Simulation summary

According to SOGGA, Ba2Zn4Bi3P (C222) (biaxially strained by +3% in the (001) plane, cell otherwise fixed) has a mean in-plane stress, positive in tension of 3.217 GPa.